orthorhombic SrOsH₈ (Ccce, orthorhombic) by DFT-PBE => net magnetic moment μ 0.00 μB per atom
BiTaO4 (C2/c) by DFT-PBEsol => net magnetic moment μ 0.00 μB per atom